{"compound": "Nb₂Mn₃Ir", "space_group": "P6₃/mmc, No. 194", "method": "r2SCAN meta-GGA", "shear modulus of elasticity [GPa]": 104, "E [GPa]": 259, "Poisson's ratio σ": 0.24, "density [g/cm3]": 10.1, "inverse volume compressibility [GPa]": 164, "AU": 0.05}
{"compound": "PdPt₃S₈", "space_group": "R3̄m, No. 166", "method": "r2SCAN+rVV10", "shear modulus of elasticity [GPa]": 24.8, "E [GPa]": 63.2, "Poisson's ratio σ": 0.28, "density [g/cm3]": 6.64, "inverse volume compressibility [GPa]": 32.7, "AU": 6.7}
{"compound": "Mg3HgO4", "space_group": "Pm-3m", "method": "r2SCAN+rVV10", "shear modulus of elasticity [GPa]": 70, "E [GPa]": 183}
{"compound": "Zr6TiBi2", "space_group": "P-62m", "method": "r2SCAN meta-GGA", "shear modulus of elasticity [GPa]": 46.1, "E [GPa]": 119, "Poisson's ratio σ": 0.30, "density [g/cm3]": 8.05, "inverse volume compressibility [GPa]": 95.7, "AU": 0.49}
{"compound": "NiIr₅", "space_group": "Pmmn, No. 59", "method": "r2SCAN meta-GGA", "shear modulus of elasticity [GPa]": 189, "E [GPa]": 480, "Poisson's ratio σ": 0.27, "density [g/cm3]": 20.6, "inverse volume compressibility [GPa]": 345, "AU": 0.25}
{"compound": "KLiTe", "space_group": "P4/nmm, No. 129", "method": "r2SCAN meta-GGA", "shear modulus of elasticity [GPa]": 13, "E [GPa]": 32}
{"compound": "HfNiPdIn", "space_group": "F4̄3m, No. 216", "method": "r2SCAN meta-GGA", "shear modulus of elasticity [GPa]": 46.8, "E [GPa]": 128, "Poisson's ratio σ": 0.37, "density [g/cm3]": 11.6, "inverse volume compressibility [GPa]": 160, "AU": 1.4}
{"compound": "Ti₆CuSe₂", "space_group": "P6̄2m, No. 189", "method": "r2SCAN meta-GGA", "shear modulus of elasticity [GPa]": 73.6, "E [GPa]": 188, "Poisson's ratio σ": 0.28, "density [g/cm3]": 5.96, "inverse volume compressibility [GPa]": 139, "AU": 0.03}
{"compound": "Y₂IrInC", "space_group": "P4/mmm, No. 123", "method": "r2SCAN meta-GGA", "shear modulus of elasticity [GPa]": 49.9, "E [GPa]": 130, "Poisson's ratio σ": 0.31, "density [g/cm3]": 8.25, "inverse volume compressibility [GPa]": 102, "AU": 2.2}
{"compound": "Hf₂Pt₂InBi", "space_group": "I4̄2d, No. 122", "method": "r2SCAN meta-GGA", "shear modulus of elasticity [GPa]": 60.8, "E [GPa]": 159, "Poisson's ratio σ": 0.31, "density [g/cm3]": 13.5, "inverse volume compressibility [GPa]": 139, "AU": 0.07}
{"compound": "Ti7Ni3", "space_group": "P4/mmm", "method": "r2SCAN meta-GGA", "shear modulus of elasticity [GPa]": 62, "E [GPa]": 162}
{"compound": "Ba₃BeO₃(O₂)", "space_group": "P2₁, No. 4", "method": "DFT (PBEsol)", "shear modulus of elasticity [GPa]": 23, "E [GPa]": 60}
{"compound": "Ba8Cr7SbF40", "space_group": "P1", "method": "r2SCAN+U", "shear modulus of elasticity [GPa]": 21, "E [GPa]": 56}
{"compound": "La₈Ag₂Al", "space_group": "C2/m, No. 12", "method": "r2SCAN meta-GGA", "shear modulus of elasticity [GPa]": 16.3, "E [GPa]": 42.8, "Poisson's ratio σ": 0.31, "density [g/cm3]": 6.36, "inverse volume compressibility [GPa]": 37.7, "AU": 0.68}
{"compound": "Sc₃Se₄", "space_group": "Cmmm, No. 65", "method": "r2SCAN meta-GGA", "shear modulus of elasticity [GPa]": 45.5, "E [GPa]": 111, "Poisson's ratio σ": 0.22, "density [g/cm3]": 4.70, "inverse volume compressibility [GPa]": 65.4, "AU": 0.33}
{"compound": "Lu₃Ni₆Si₂", "space_group": "Im3̄m, No. 229", "method": "r2SCAN meta-GGA", "shear modulus of elasticity [GPa]": 83.1, "E [GPa]": 208, "Poisson's ratio σ": 0.25, "density [g/cm3]": 9.78, "inverse volume compressibility [GPa]": 140, "AU": 0.25}